Simulation summary

When a (10-10)-oriented trigonal lithium manganese iron fluoride LiMnFeF₆ surface (P321) (terminated by a half-occupied layer of F over a half-occupied layer of F and F) is calculated with r2SCAN+U, the offset of occupied surface levels above the VB edge is 0.18 eV and the tensile surface stress τ averaged over in-plane directions is -0.6 N/m.

When the (001) surface of SrW2O6 (C2/m) (ending in half a plane of Sr over 3 O) is calculated with r2SCAN+U, the offset of occupied surface levels above the VB edge is 0.15 eV and the tensile surface stress τ averaged over in-plane directions is -0.9 N/m.